First-principles data

r2SCAN gives MgCr2V2S8 in Imm2 a pressure derivative of the band gap of -1.0 meV/GPa, a calculated ∂E_g/∂(ln V) of 0.07 eV, a calculated direct-gap volume deformation potential a_V of -0.07 eV, a volume dependence of the magnetic moment, ∂ln m/∂ln V of 0.32 and a bulk modulus (K) of 66.4 GPa.